{"formula": "Ti2Cr", "sg": "Cmcm", "case": "at 8 GPa", "xc": "HSE06 hybrid DFT", "lowest Γ-point phonon frequency excluding acoustic modes (imaginary reported as negative) [cm-1]": 109.7}
{"formula": "InGaCr2O6", "sg": "R3", "xc": "r2SCAN+U and HSE06", "C15 [GPa]": -8.3}
{"formula": "Hg2STe", "sg": "P3m1", "xc": "DFT (PBEsol)", "lowest Γ-point phonon frequency excluding acoustic modes (imaginary reported as negative) [cm-1]": 15.76}
{"formula": "Sr2EuAs2O8", "sg": "R-3m", "xc": "r2SCAN meta-GGA", "volume [Å³/atom]": 13.9}
{"formula": "SrSeO3", "sg": "P21/m", "case": "(010) surface, ending in O over SrSeO, from the bulk band edges", "xc": "HSE06 hybrid DFT", "surface EA [eV]": 2.14}
{"formula": "vanadium pentoxide", "sg": "P-1", "xc": "r2SCAN meta-GGA", "⟨V_Bader⟩(V) [Å³]": 6.8, "⟨V_Bader⟩(O) [Å³]": 14.9}
{"formula": "Li4ScF7", "sg": "F-43m", "xc": "r2SCAN meta-GGA", "calculated Eg [eV]": 7.76}
{"formula": "ZnZr2As", "sg": "P21/m", "xc": "r2SCAN meta-GGA", "volume [Å³/atom]": 18.6}
{"formula": "AmCaBaSbO6", "sg": "C2/c", "xc": "r2SCAN meta-GGA", "magnitude of e²qQ/h at the Ca site [MHz]": 4.43, "max. NQR freq. (Ca) [MHz]": 0.940, "principal EFG component Vzz at the Sb site [×10²¹ V/m²]": -2.41, "EFG asymmetry parameter η at the Sb site": 0.29, "magnitude of e²qQ/h at the Sb site [MHz]": 31.7, "max. NQR freq. (Sb) [MHz]": 9.35}
{"formula": "CrAsSe4", "sg": "C2/m", "case": "at 300 K", "xc": "r2SCAN+rVV10", "remark": "metallic, and in good metals electrons carry most of the heat; the lattice part leaves out scattering by electrons, so may be too high", "lattice thermal conductivity along the a axis [W m⁻¹ K⁻¹]": 3.0, "lattice thermal conductivity κl in the b direction [W m⁻¹ K⁻¹]": 7.5, "LTC along the c-axis [W m⁻¹ K⁻¹]": 9.7}
{"formula": "Bi2Na6K2O4Te3", "sg": "P-1", "xc": "HSE06 hybrid DFT", "calculated smallest direct gap [eV]": 2.08, "calculated electronic band gap Eg with SOC included [eV]": 1.72}
{"formula": "Al2InPt9", "sg": "P4/mmm", "xc": "r2SCAN meta-GGA", "partial DOS of Pt 5d states at EF per eV and Pt atom": 0.75, "partial DOS of In 5s states at EF per eV and In atom": 0.16, "partial DOS of In 5p states at EF per eV and In atom": 0.12, "partial DOS of Al 3p states at EF per eV and Al atom": 0.12}
{"formula": "IrMgBa3O6", "sg": "R-3c", "xc": "r2SCAN meta-GGA", "ΔE_hull [meV atom⁻¹]": 0.0, "E_coh [eV atom⁻¹]": 5.33, "theoretical density [g cm⁻³]": 7.11, "formation energy per atom including spin-orbit coupling [eV atom⁻¹]": -2.438}
{"formula": "AlGaCuNi", "sg": "F-43m", "xc": "r2SCAN meta-GGA", "nickel 3d occupation number per atom": 9.0, "centroid of the occupied Ni 3d PDOS (EF = 0) [eV]": -2.32, "copper 3d occupation number per atom": 9.7, "centroid of the occupied Cu 3d PDOS (EF = 0) [eV]": -4.31, "gallium 4s occupation number per atom": 1.1, "centroid of the occupied Ga 4s PDOS (EF = 0) [eV]": -8.03}
{"formula": "IrW2Ta3", "sg": "P4/mmm", "xc": "r2SCAN meta-GGA", "unscreened Drude plasma energy [eV]": 4.92, "lowest of the three principal unscreened plasma energies [eV]": 4.45, "plasmonic quality factor −ε1/ε2 at 633 nm": 0.10, "αs (opaque sample) [%]": 36, "VLT (10 nm film) [%]": 16, "bandwidth of hyperbolic dispersion [eV]": 0.00}
{"formula": "BeZnCd2S2Se2", "sg": "Pm", "xc": "r2SCAN meta-GGA", "theoretical density [g cm⁻³]": 4.835, "⟨dNN⟩ [Å]": 2.313, "lattice parameter a [Å]": 6.477, "cell length b [Å]": 3.965, "cell parameter along the c axis [Å]": 6.970, "β (conventional cell) [deg]": 90.27}
{"formula": "orthorhombic CuTa2O6", "sg": "Pmmm", "xc": "r2SCAN meta-GGA", "√⟨u_a²⟩ of Cu at 298 K [Å]": 0.068, "square root of the b-axis mean-square displacement of Cu at 298 K [Å]": 0.067, "rms displacement of Cu along c at 298 K [Å]": 0.073, "√⟨u_a²⟩ of Ta at 298 K [Å]": 0.064, "square root of the b-axis mean-square displacement of Ta at 298 K [Å]": 0.063, "rms displacement of Ta along c at 298 K [Å]": 0.065}
{"formula": "HfMnCu2S4", "sg": "I-42m", "case": "+2% biaxial strain in the (010) plane, other dimensions held", "xc": "PET-OMat-S (machine-learned potential)", "strain energy [meV atom⁻¹]": 7.716, "mean in-plane stress σ∥ (positive = tensile) [GPa]": 2.911}
{"formula": "K3VO2(SO4)2", "sg": "P21", "case": "holes", "xc": "HSE06 with spin–orbit coupling", "remark": "The holes are so heavy that they may hop rather than move in bands, which the calculation assumes", "Seebeck coefficient at 600 K and a carrier concentration of 1e+18 cm⁻³ [μV/K]": 821, "Seebeck coefficient at 600 K and a carrier concentration of 1e+19 cm⁻³ [μV/K]": 623, "Seebeck coefficient at 600 K and a carrier concentration of 1e+20 cm⁻³ [μV/K]": 424, "Seebeck coefficient at 600 K and a carrier concentration of 1e+21 cm⁻³ [μV/K]": 226}
{"formula": "Cu5Sb", "sg": "C2/m", "xc": "r2SCAN meta-GGA", "enthalpy of formation [eV atom⁻¹]": 0.09}
{"formula": "In3Cu4Au", "sg": "Pmm2", "xc": "MS-B86bl", "remark": "doubtful: it includes the strain energy of another functional's geometry", "enthalpy of formation [eV atom⁻¹]": 0.07}
{"formula": "NiLa6Ge2S14", "sg": "P3", "xc": "r2SCAN meta-GGA", "energy separation between the spin-up and spin-down valence band maxima [eV]": 0.12, "CBM offset between the two spin channels [eV]": 0.53}
{"formula": "magnesium orthovanadate", "sg": "Cmce", "case": "Fe incorporated on the Mg sublattice (Fe_Mg) (site 2 of 2), 1 in 6", "xc": "HSE06 hybrid DFT", "calculated energy separation between the highest filled and lowest empty states [eV]": 1.975, "total magnetic moment per cell [μ_B]": 4, "maximum local spin moment [μ_B]": 3.498}
{"formula": "Ga4RuSc5", "sg": "P4/mmm", "xc": "r2SCAN meta-GGA", "reflectivity at 450 nm [%]": 56, "reflectivity at 550 nm [%]": 56, "reflectivity at 633 nm [%]": 59, "reflectivity at 650 nm [%]": 59}
{"formula": "tin(II) oxysulfate", "sg": "P-421c", "case": "C incorporated on the O sublattice (C_O), site 8e at 0.17 0.19 0.65", "xc": "HSE06 hybrid DFT", "(+/0) defect level above the top of the valence band [eV]": 1.45, "(+/0) defect level below the bottom of the conduction band [eV]": 3.14, "(0/-) defect level above the top of the valence band [eV]": 1.76, "(0/-) defect level below the bottom of the conduction band [eV]": 2.83, "(-/2-) defect level above the top of the valence band [eV]": 2.04, "(-/2-) defect level below the bottom of the conduction band [eV]": 2.55}
{"formula": "Mo2Ru3C2N3", "sg": "R3m", "case": "at 16 GPa", "xc": "r2SCAN+rVV10", "remark": "doubtful: the average over energy may be far from the value at the Fermi level itself, and can even change the other way", "N(E) within ~0.2 eV of EF [states/eV per atom]": 0.471}
{"formula": "SnGe", "sg": "P3m1", "case": "at 1.5 GPa", "xc": "r2SCAN meta-GGA", "lowest Γ-point phonon frequency excluding acoustic modes (imaginary reported as negative) [cm-1]": 36.22}
{"formula": "La3IrGa", "sg": "P-1", "xc": "r2SCAN meta-GGA", "distance between nearest gallium atoms [Å]": 2.72, "shortest La–Ir bond length [Å]": 2.82}
{"formula": "Ca5P8", "sg": "C2/m", "case": "Si incorporated on the P sublattice (Si_P), site 4i at 0.45 0 0.34, in the growth that favours it most", "xc": "r2SCAN with HSE06 band edges", "remark": "further charges may be stable", "formation energy E_f of the defect with charge +1 for a Fermi level at the top of the valence band [eV]": 0.52, "formation energy E_f of the defect with charge -1 for a Fermi level at the top of the valence band [eV]": 0.87}
{"formula": "TaCoSr3O7", "sg": "Fmm2", "xc": "r2SCAN+U", "ΔE_hull [meV atom⁻¹]": 40, "theoretical density [g cm⁻³]": 6.27, "formation energy per atom including spin-orbit coupling [eV atom⁻¹]": -2.875}
{"formula": "Cu2TiHf", "sg": "Pmmn", "xc": "r2SCAN meta-GGA", "m(Hf) [μ_B]": 0.17, "m(Ti) [μ_B]": 0.79, "m(Cu) [μ_B]": 0.06}
{"formula": "Sn2Pb3MgSe6", "sg": "P3m1", "xc": "HSE06 hybrid DFT", "volume [Å³/atom]": 27.1}